Al₃Pd₅ [Cmmm, #65] was studied in PBEsol+DMFT, where its electronic heat capacity coefficient γ equals 6.152 mJ/(mol K²).